DFT results

B3 MgS by HSE06, on the structure from r²SCANh -> optical dielectric constant ε∞ calculated with HSE06 3.74 [measured: MgS (rock-salt, Fm-3m): electronic permittivity 5.11]
LaFe2P2 in I4/mmm by WC -> average DOS within approximately ±0.2 eV of the Fermi level 0.698 states/eV per atom
cubic YRh3Ga in Pm-3m, no. 221 by DFT-PBEsol -> lowest optical phonon frequency at Γ (imaginary shown as negative) -120.5 cm^-1
orthorhombic K3NaO2 in Ibam, no. 72 by DFT-HSE06 -> V/N 19.8 A^3/atom
beta-LiAg in Pm-3m, no. 221, (110) in-plane biaxial strain of +2% by DFT-r2SCAN (remark: without LO-TO splitting) -> top zone-centre optical mode 333 cm^-1
monoclinic CaFeSiO5 in C2/c, no. 15 by DFT-r2SCAN -> D_calc 3.84 g/cm³, cohesion energy 5.76 eV per atom
U2N2Te in I4/mmm by r²SCAN+rVV10 -> E_f -1.68 eV per atom
Pt4SeS7 in P3m1, sheet, 2 layers by PET-OMat-S+D3(BJ) (machine-learned potential) -> energy of cleavage 0.64 J/m²